We ran r2SCAN+rVV10 on Cu₂CdGeTe₄ (001) on top of MnO (100) and found that its work of separation is 0.691 J/m², its shortest distance across is 2.04 Å and its interface dipole is 0.781 eV.
We ran DFT-r2SCAN on Mo1 Sn1 Ti2 (P4/mmm) and found that its energy of formation is -0.3 eV/atom.
We ran MS1 on thortveitite-type Y₂Si₂O₇ and found that its energy of formation is -3.4 eV/atom.
When MnFeHfGe2 (I-4m2) is calculated with DFT-PBEsol, the longitudinal speed of sound in a polycrystal is 5.066 km/s, the transverse speed of sound in a polycrystal is 2.545 km/s and the elastic Debye temperature is 347.9 K.
When Au1 Ga2 Ir1 La1 (P4/nmm) is calculated with DFT-r2SCAN, the states at Fermi level with spin-orbit coupling is 0.67 per eV per atom.
When Y6Se5 (C2/m) is calculated with r2SCAN+rVV10, the states at the Fermi level per eV per atom of its element (Y 4d) is 0.78 and the states at the Fermi level per eV per atom of its element (Se 4p) is 0.069.
When a tellurium dopant on a gallium site in wurtzite GaN (P6₃mc) (1 in 18) is calculated with DFT-PBEsol, the net spin moment of the cell is 0.926 μB and the largest spin moment on one atom is 0.145 μB.
When Co5 Ge3 (Cmmm) (-1.2% biaxial strain in the (010) plane) is calculated with DFT-r2SCAN, the density of states within about 0.2 eV of the Fermi level is 0.488 states/eV per atom, the spin polarisation near the Fermi level is -0.06 % and the largest spin moment on one atom is 0.970 μB.
We ran DFT-r2SCAN on Fr3 O4 Pt2 (Cmcm) and found that its mean electron mass is 7.50 m_e.
When a holmium dopant on a strontium site in As1 O1 Sb1 Sr4 (I4mm) (site 4b at 0 0.5 0.16) is calculated with r2SCAN+rVV10 with HSE06 band edges (remark: further charges may be stable; 4f levels left out), the transition level above valence band (+1/0) is 1.73 eV and the transition level below conduction band (+1/0) is 0.01 eV.
When In1 O9 P3 (Cc) is calculated with DFT-r2SCAN, the static permittivity is 6.
We ran vdW-DF-C09 on the B19 WIr(110) surface (Pmma) (8.2 Å film) (remark: doubtful: it includes the strain energy of another functional's geometry) and found that its surface energy is 4.2 J/m2.
When ordered Ga₀.₄Sc₀.₄Al₀.₂N (R3m) (at 12 GPa) is calculated with DFT-r2SCAN (remark: without LO-TO splitting), the top optical phonon is 774 cm-1.
We ran r2SCAN+rVV10 on Ag1 As2 Au1 Cs4 (C2/m) and found that its energy of formation is -0.6 eV/atom.
We ran G0W0+BSE on K2NiF4-type Ba₂SnO₄ (+3% uniaxial strain along [100]) and found that its binding energy of the lowest direct exciton is 0.517 eV, its energy of the lowest bright exciton is 4.710 eV and its refractive index at 589 nm with excitons is 2.019.
We ran DFT-r2SCAN on Cu1 Y1 Zr1 (C2/m) and found that its mean Bader basin volume (Y) is 17.5 Å³, its mean Bader basin volume (Zr) is 24.4 Å³ and its mean Bader basin volume (Cu) is 23.8 Å³.
We ran DFT-r2SCAN on WN (Pm-3m) and found that its states at the Fermi level per eV per atom of its element (W 5d) is 0.44 and its states at the Fermi level per eV per atom of its element (N 2p) is 0.045.
We ran r2SCAN shifted to the HSE06 gap on SrMnN2 (P21/c) and found that its refractive index at long wavelengths is 3.44, its electronic permittivity is 11.9, its birefringence at long wavelengths is 1.265, its birefringence at 589 nm is 1.584 and its onset of direct absorption at 1 per μm is 1.24 eV.
We ran r2SCAN with HSE06 band edges on a Ta₂AlC contact to α-Ga₂O₃ (0001) (remark: this method failed its lab check) and found that its electron barrier is -0.45 eV and its hole barrier is 5.07 eV.
We ran DFT-r2SCAN on Ba1 Cu1 Pt2 (R3m) and found that its absorption of a small sphere in water (400 to 700 nm) is 17 μm²/μm³ and its absorption of a small sphere in water (700 to 1350 nm) is 5.6 μm²/μm³.
We ran r2SCAN+SOC on WMoCuAl9 (P312) and found that its volume is 15 Å³/atom.
We ran DFT-r2SCAN on BaMg2Ga3 (Cmcm) and found that its quadrupole coupling size (Mg) is 3.47 MHz and its highest NQR line (Mg) is 0.968 MHz.
When At1 K1 O8 S2 (C2/m) is calculated with DFT-r2SCAN, the hole mass (along b) is 3.3 m_e, the hole mass (at 16° from c) is 23 m_e and the hole mass (at 16° from the normal to the bc plane) is 38 m_e.
When Bi1 Cl1 Se1 (P3m1) is calculated with HSE03, the calculated smallest direct gap is 1.893 eV.